Q: What does r²SCAN give for wurtzite zinc sulfide (space group P63mc)?
A: The unit cell volume is 78.36 Å³ and the number of atoms in the cell is 4.

Task: estimate the PBE result for Al2PAs (space group R3m).
Answer: unit cell volume (hexagonal axes) 531.8 Å³ and number of formula units Z 6